[r²SCAN+rVV10 shifted to the HSE06 gap] Cs₂SnTeS₂ [No. 12]: RI at 589 nm (along b) = 2.04, RI at 589 nm (vibration direction 51° from a) = 2.18, RI at 589 nm (16° from the c axis) = 2.45
[r²SCAN shifted to the HSE06 gap] CuIn2S3Cl [R-3m]: refractive index at 589 nm (E ⊥ c) = 2.78, refractive index along the c axis at 589 nm = 2.60
[r²SCAN shifted to the HSE06 gap] Cs₂SeF₆ [No. 164]: refractive index at 589 nm (E ⊥ c) = 1.68, refractive index along the c axis at 589 nm = 1.66
[r²SCAN+rVV10 shifted to the HSE06 gap] Cs3Na2CuAs2 [P63/mmc]: refractive index at 589 nm (E ⊥ c) = 2.81, refractive index along the c axis at 589 nm = 3.69